Within PET-OMAD-S+D3(BJ) (machine-learned potential), ZrMo2S8 (P-3m1) is found to have a volume of the unit cell of 254.3 Å³ and a number of atoms in the cell of 11.